According to r²SCAN, D022 Al3V [I4/mmm] (+2% biaxial strain in the (110) plane) has a lattice strain perpendicular to the (110) planes of -0.442 %.